Calculations on alpha-elemental tin (Fd-3m) with LAK yield a cell volume of 304.3 Å³ and a number of atoms in the cell of 8.
Calculations on Al6Ga2P7Sb (Cm) with GFN1-xTB (tight binding) yield a cell volume (32 atoms) of 705.7 Å³.
With DFT-LDA, we obtain for monoclinic strontium zinc tungstate a cell volume of 241.6 Å³ and a number of atoms in the cell of 20.
With r2SCAN+rVV10, we obtain for PtThO4 (P21212) a cell volume (12 atoms) of 162.7 Å³.
With DFT (PBEsol), we obtain for Ta (Fm-3m) a cell volume of 72.83 Å³ and a number of atoms in the cell of 4.
With HSE06 hybrid DFT, we obtain for hexagonal zinc telluride (P63mc) a cell volume of 116.0 Å³, a number of formula units Z of 2 and a volume per atom of 29.00 Å³.
Calculations on Li2HgGeTe2S2 (C2) with DFT (PBEsol) yield a cell volume (16 atoms) of 407.2 Å³.
With PET-OMAD-S (machine-learned potential), we obtain for Li2BaMg2Ge2 (R-3m) a cell volume (hexagonal axes) of 468.3 Å³ and a number of formula units Z of 3.